First-principles data

crystal  symmetry  method  result
tetragonal Ru2MnTa  #123  HSE12s  unit cell volume 59.15 Å³; number of atoms in the cell 4
cubic InPt7  #225  DFT-r2SCAN  cell volume 504.5 Å³; number of formula units Z 4